Calculated properties

With AM05, we obtain for Sr2NaLaIr in #123 a cell volume V of 196.6 Å³ and a number of atoms in the cell of 5.